DFT results

Formula & Space group & Theory & Result \\
\hline
BaCu$_2$RhF$_8$ & C2/m, No. 12 & r²SCAN & log-log slope of magnetic moment versus volume 0.04; bulk modulus of elasticity 30.8 GPa \\
Cu5FeSc2Ga3AlO13 & P3m1 & r2SCAN+U & crystallographic density D$_x$ 5.33 g/cm^3; signed distance to the hull of all other phases (positive above) 43 meV per atom \\